Crystal; Symmetry; System; Functional; Remark; Result
LaFeNi2; R-3m; -; r²SCAN; -; "mean Bader basin volume (La) 22.8 Å³; mean Bader basin volume (Fe) 15.8 Å³; mean Bader basin volume (Ni) 16.4 Å³"
beta-aluminum titanate; Cmcm; Nb-on-Ti substitution; DD-RSH-CAM; further charges may be stable; "transition level above valence band (+1/0) 4.69 eV; transition level below conduction band (+1/0) 1.90 eV"
Zr2WSi6; C222; in the unit cell of Ta2WSi6; SevenNet-0 (machine-learned potential); -; lowest optical phonon at the zone centre (negative if imaginary) 101.8 cm⁻¹
melt-quenched amorphous Ge0.28Se0.37S0.35; -; -; r2SCAN+rVV10; a learned potential made the glass; "mean Born charge (Ge) 2.42 e; mean Born charge (S) -1.19 e; mean Born charge (Se) -0.72 e"